First-principles data

| Crystal | Space group | System | Method | Result |
|---|---|---|---|---|
| Sr<sub>3</sub>MgGe<sub>2</sub> | Ibam | at 300 kelvin | DFT (r2SCAN) | lattice thermal conductivity κ<sub>L</sub> 1.6 W/m·K; k<sub>L</sub> (no isotope scattering) 1.6 W/m·K; phonon thermal conductivity for a grain size of 100 nm 1.2 W/m·K; thermal diffusivity of the lattice 1.3 mm²/s; volumetric specific heat at constant volume 1.27 MJ/(m³ K); heat-capacity-weighted anharmonic linewidth (% of frequency) 2.4 |
| Hf(P<sub>2</sub>S<sub>6</sub>)<sub>2</sub> | I4<sub>1</sub>/a | at 300 kelvin | DFT (r2SCAN) | lattice thermal conductivity along the a axis 0.51 W/m·K; lattice thermal conductivity along the b axis 0.51 W/m·K; κ<sub>L</sub> along c 0.87 W/m·K |